- MnCoSi2 in P21: r²SCAN occupation n_3d per Mn atom 6.1, EF-referenced center of mass of the occupied Mn 3d partial DOS -2.27 eV, occupation n_3d per Co atom 8.0, EF-referenced center of mass of the occupied Co 3d partial DOS -2.35 eV, occupation n_3p per Si atom 2.8, EF-referenced center of mass of the occupied Si 3p partial DOS -5.09 eV
- Ti2Sn3S10 in P-3m1: LDA (remark: without LO-TO splitting) highest Γ-point phonon frequency 377 1/cm
- HfTlNaCl₆ in P3̄1c: r2SCAN+rVV10 average net Bader charge per Na atom 0.88 e, average net Bader charge per Tl atom 0.80 e, average net Bader charge per Hf atom 2.51 e, average net Bader charge per Cl atom -0.70 e
- RhMn₂O₆ in P3̄1m: r2SCAN+U+rVV10 band-gap shift per unit pressure -18.0 meV/GPa, calculated hydrostatic deformation potential of the gap (dE_g/dlnV) 0.79 eV, calculated direct-gap volume deformation potential aV 1.23 eV, fractional change in magnetic moment per fractional change in volume 0.14, B 44.0 GPa